compound & space group & theory & result \\
\hline
cubic NOF$_3$ & Pa$\bar{3}$ & DFT (r2SCAN) & cell volume V (40 atoms) 554.8 Å³ \\
tetragonal Ca$_2$GaSn$_2$ & P4/mbm & DFT (r2SCAN) & cell volume V (10 atoms) 272.0 Å³ \\
orthorhombic ScNaSnS$_4$ & Imma & hybrid DFT (HSE06) & cell volume V 654.7 Å³; number of formula units Z 4 \\
orthorhombic SrYNiGe$_3$ & Cmmm & DFT (r2SCAN) & cell volume V 513.1 Å³; number of formula units Z 4 \\
tetragonal Ba$_2$LaTaO$_6$ & P4/mmm & DFT (r2SCAN) & cell volume V 167.2 Å³; number of atoms in the cell 10 \\
C14 ScFe2 & P63/mmc & PET-OMATPES (a learned potential that was trained on r²SCAN), at its own relaxed structure and not DFT's & cell volume V 175.4 Å³; number of atoms in the cell 12 \\
tetragonal W$_4$Mo & I4/mmm & DFT-PBE & cell volume V 160.9 Å³; number of formula units Z 2 \\
tetragonal Ba$_2$TaGeO$_6$ & P4/mmm & DFT-PBEsol & cell volume V (Z = 1) 134.2 Å³ \\
monoclinic BiSbSeTe$_2$ & P2/m & PET-OMAD-S+D3(BJ) (machine-learned potential) & cell volume V (Z = 2) 289.1 Å³ \\
TaNb3As2P2 & Pmm2 & PET-OMat-S (machine-learned potential) & cell volume V 135.7 Å³; number of atoms in the cell 8 \\
cubic AgCuAl$_2$ & Fm$\bar{3}$m & WC & cell volume V 234.2 Å³; number of atoms in the cell 16 \\
orthorhombic SrGaH$_5$ & Pnma & DFT (r2SCAN) & cell volume V (28 atoms) 352.5 Å³ \\